Computed values

formula, space group, method, result, lab value
BaZrO3 (barium zirconium oxide), "Imma, No. 74", r²SCAN, high-frequency relative permittivity 4.48; ionic contribution to the dielectric constant 48.8; refractive index (RI) 2.12; n_max − n_min 0.001; R (below Eg) 0.129; electronic contribution to the polarizability 9.54 Å³ per formula unit, BaZrO3 (Pm-3m): electronic permittivity 4
O2SnF5, "C2, No. 5", HSE06, high-frequency relative permittivity 2.57; refractive index (RI) 1.60; n_max − n_min 0.312; R (below Eg) 0.054; electronic contribution to the polarizability 8.87 Å³ per formula unit, -